First-principles data

Crystal & Space group & Functional & Result \\
\hline
Hf3Ni3PdAs4 & Pm & DFT (r2SCAN) & mean Bader charge on hafnium atoms 1.67 e; mean Bader charge on nickel atoms -0.18 e; mean Bader charge on palladium atoms -0.51 e; mean Bader charge on arsenic atoms -0.99 e \\
PdCu$_2$Au & Pmmn & DFT (r2SCAN) & mean Bader charge on palladium atoms -0.20 e; mean Bader charge on copper atoms 0.31 e; mean Bader charge on gold atoms -0.42 e \\
L12 CoNi3 & Pm-3m & DFT (r2SCAN) & mean Bader charge on cobalt atoms 0.22 e; mean Bader charge on nickel atoms -0.07 e \\
Tl$_3$TiCl$_7$ & Cm & r2SCAN+rVV10 & mean Bader charge on thallium atoms 0.77 e; mean Bader charge on titanium atoms 2.10 e; mean Bader charge on chlorine atoms -0.63 e \\
Mg$_8$RhPd$_2$ & Immm & DFT (r2SCAN) & mean Bader charge on magnesium atoms 1.45 e; mean Bader charge on rhodium atoms -4.59 e; mean Bader charge on palladium atoms -3.50 e \\
Zn2Sn3O8 & C2/m & DFT (r2SCAN) & mean Bader charge on zinc atoms 1.37 e; mean Bader charge on tin atoms 2.53 e; mean Bader charge on oxygen atoms -1.29 e \\
C$_{32}$H$_{36}$N$_2$ & P-1 & r2SCAN+rVV10 & mean Bader charge on carbon atoms 0.05 e; mean Bader charge on hydrogen atoms 0.02 e; mean Bader charge on nitrogen atoms -1.17 e \\
YSc$_6$S$_8$ & Fm-3m & DFT (r2SCAN) & mean Bader charge on yttrium atoms 1.85 e; mean Bader charge on scandium atoms 1.69 e; mean Bader charge on sulfur atoms -1.50 e \\
Sr$_2$Ir$_3$Al$_9$ & Cmcm & DFT (r2SCAN) & mean Bader charge on strontium atoms 1.26 e; mean Bader charge on iridium atoms -4.78 e; mean Bader charge on aluminum atoms 1.31 e \\
Sr$_2$CaAs$_2$ & Ibam & r2SCAN+rVV10 & mean Bader charge on strontium atoms 1.42 e; mean Bader charge on calcium atoms 1.33 e; mean Bader charge on arsenic atoms -2.08 e \\
Y2Pd2Al & C2/c & DFT (r2SCAN) & mean Bader charge on yttrium atoms 1.62 e; mean Bader charge on palladium atoms -1.86 e; mean Bader charge on aluminum atoms 0.47 e \\
Ca$_2$MnIr$_2$ & Immm & DFT (r2SCAN) & mean Bader charge on calcium atoms 1.35 e; mean Bader charge on manganese atoms 0.44 e; mean Bader charge on iridium atoms -1.57 e \\
ZrRuAl3 & Pm-3m & DFT (r2SCAN) & mean Bader charge on zirconium atoms 1.29 e; mean Bader charge on ruthenium atoms -4.15 e; mean Bader charge on aluminum atoms 0.95 e \\
La2RhSn2 & C2/m & DFT (r2SCAN) & mean Bader charge on lanthanum atoms 1.46 e; mean Bader charge on rhodium atoms -1.19 e; mean Bader charge on tin atoms -0.87 e \\
B2SO6 & Ibam & DFT (r2SCAN) & mean Bader charge on boron atoms 2.46 e; mean Bader charge on sulfur atoms 4.12 e; mean Bader charge on oxygen atoms -1.51 e \\
Mg3Au13 & P4mm & DFT (r2SCAN) & mean Bader charge on magnesium atoms 1.65 e; mean Bader charge on gold atoms -0.38 e \\
Mn$_4$Rh$_5$Zn & P4/mmm & DFT (r2SCAN) & mean Bader charge on manganese atoms 0.82 e; mean Bader charge on rhodium atoms -0.74 e; mean Bader charge on zinc atoms 0.42 e \\
Ti$_2$NbFe$_5$B$_2$ & P4/mbm & DFT (r2SCAN) & mean Bader charge on titanium atoms 1.48 e; mean Bader charge on niobium atoms 0.85 e; mean Bader charge on iron atoms -0.48 e; mean Bader charge on boron atoms -0.70 e \\
Rh3Cu7 & C2/m & DFT (r2SCAN) & mean Bader charge on rhodium atoms -0.32 e; mean Bader charge on copper atoms 0.14 e \\
La$_3$Au$_4$Ga$_7$ & C2/m & DFT (r2SCAN) & mean Bader charge on lanthanum atoms 1.55 e; mean Bader charge on gold atoms -1.21 e; mean Bader charge on gallium atoms 0.03 e \\
ScCuZn$_4$ & Pmma & DFT (r2SCAN) & mean Bader charge on scandium atoms 1.55 e; mean Bader charge on copper atoms -0.63 e; mean Bader charge on zinc atoms -0.23 e \\
TlCrO4 & Pnma & DFT (r2SCAN) & mean Bader charge on thallium atoms 1.36 e; mean Bader charge on chromium atoms 2.19 e; mean Bader charge on oxygen atoms -0.89 e \\
α-PbO & P4/nmm & r2SCAN+rVV10 & mean Bader charge on lead atoms 1.22 e; mean Bader charge on oxygen atoms -1.22 e \\
CH$_3$NH$_3$SnBr$_3$ & Pm & r2SCAN+rVV10 & mean Bader charge on nitrogen atoms -1.11 e; mean Bader charge on hydrogen atoms 0.28 e; mean Bader charge on tin atoms 1.17 e; mean Bader charge on carbon atoms 0.25 e; mean Bader charge on bromine atoms -0.66 e \\
SrLa5Mg6 & Immm & DFT (r2SCAN) & mean Bader charge on strontium atoms 1.11 e; mean Bader charge on lanthanum atoms 0.63 e; mean Bader charge on magnesium atoms -0.71 e \\
C$_{15}$H$_{10}$CsNO$_4$ & P2$_1$ & r2SCAN+rVV10 & mean Bader charge on cesium atoms 0.91 e; mean Bader charge on carbon atoms 0.32 e; mean Bader charge on oxygen atoms -1.26 e; mean Bader charge on nitrogen atoms -1.25 e; mean Bader charge on hydrogen atoms 0.06 e \\
La$_5$Ru$_2$Sb & I4/mcm & DFT (r2SCAN) & mean Bader charge on lanthanum atoms 1.06 e; mean Bader charge on ruthenium atoms -1.78 e; mean Bader charge on antimony atoms -1.76 e \\
V3NiP2 & Pmc21 & DFT (r2SCAN) & mean Bader charge on vanadium atoms 1.01 e; mean Bader charge on nickel atoms -0.22 e; mean Bader charge on phosphorus atoms -1.41 e \\
TiTaMn2 & P4/mmm & DFT (r2SCAN) & mean Bader charge on titanium atoms 1.25 e; mean Bader charge on tantalum atoms 0.52 e; mean Bader charge on manganese atoms -0.89 e \\
CoPt2O6 & P-31m & r2SCAN+U & mean Bader charge on cobalt atoms 1.56 e; mean Bader charge on platinum atoms 1.77 e; mean Bader charge on oxygen atoms -0.85 e \\
Ag$_2$SiTe$_2$Se & Cmc2$_1$ & r2SCAN+rVV10 & mean Bader charge on silver atoms 0.20 e; mean Bader charge on silicon atoms 1.29 e; mean Bader charge on tellurium atoms -0.40 e; mean Bader charge on selenium atoms -0.90 e \\
DyNiGe$_2$ & Cmcm & DFT (r2SCAN) & mean Bader charge on dysprosium atoms 1.62 e; mean Bader charge on nickel atoms -0.58 e; mean Bader charge on germanium atoms -0.52 e \\